Cu₃Sc₃SiSe₈ [P-4], -3.6% biaxial strain in the (001) plane by DFT-PBEsol -> energy relative to the unstrained cell 4.782 meV/atom, mean in-plane stress, positive in tension -0.939 GPa
La2InGa2 [C2/m] by DFT (r2SCAN) -> magnetic moment 0.00 μB per atom